r2SCAN run on ScCuZn(1 1 0) (Amm2, #38) finished: surface energy = 1.53 J m⁻²
PET-OMat-S (machine-learned potential) run on Mn₃Zn₂Ga₂(1 0 0) (C2/m, #12), 9.0-Å-thick slab finished: surface energy = 1.16 J m⁻²